{"compound": "ScAgCd2", "space_group": "Fm-3m", "method": "SevenNet-l3i5 (machine-learned potential)", "volume of the conventional unit cell [Å³]": 325.4, "number of formula units Z": 4}
{"compound": "Sr3MnO4", "space_group": "Pmmm", "method": "DFT-r2SCAN", "unit cell volume (8 atoms) [Å³]": 121.9, "volume per atom [Å³]": 15.24}